Compound  Symmetry  Case  Theory  Remark  Specific surface energy [J/m^2]
TaMoO4  Cmmm  (100) surface, 6.9 Å film  DFT-PBEsol  -  1.10
VCr2AlB4  Pmmm  (001) surface, ending in half a plane of Al over Cr  DFT (r2SCAN)  -  2.46
GdIn13TeSe20(001) surface  P1, No. 1  -  r2SCAN+rVV10  -  0.13
Co3Ga2Ge2(100) surface  Immm, No. 71  film 5.8 angstroms in thickness  DFT-PBEsol  -  1.43
Fe4Ni(0001) surface  R-3m, No. 166  -  DFT (r2SCAN)  -  2.52
Ag4HgGe2S7(010) surface  Cc, No. 9  -  DFT (r2SCAN)  perhaps lowered by a distortion  0.37
Na4FeO4(001) surface  P-1, No. 2  outermost layer Na, subsurface O  r2SCAN+U  -  0.66
Zr2Ge  I4/mcm  (321) surface  DFT (r2SCAN)  -  2.10